{"formula": "melt-quenched amorphous ZrTaOx (Zr:Ta = 89:11)", "xc": "r2SCAN+rVV10", "remark": "a learned potential made the glass", "⟨Z*⟩ of O [e]": -2.57, "⟨Z*⟩ of Ta [e]": 5.78, "⟨Z*⟩ of Zr [e]": 5.22}
{"formula": "Ti4Ta2In", "sg": "C2/m", "xc": "r2SCAN", "(ρλ)_max (worst transport axis) [×10⁻¹⁶ Ω m²]": 28.0, "transport spin polarisation [%]": -15}
{"formula": "CaPt5Sn2", "sg": "No. 71", "xc": "r2SCAN", "average partial charge on calcium by Bader partitioning [e]": 1.46, "average partial charge on platinum by Bader partitioning [e]": -0.63, "average partial charge on tin by Bader partitioning [e]": 0.85}
{"formula": "C14 YMg2", "sg": "P63/mmc", "xc": "r2SCAN", "reflectivity for light of wavelength 450 nm [%]": 54, "reflectivity for light of wavelength 550 nm [%]": 46, "reflectivity for light of wavelength 633 nm [%]": 49, "reflectivity for light of wavelength 650 nm [%]": 52}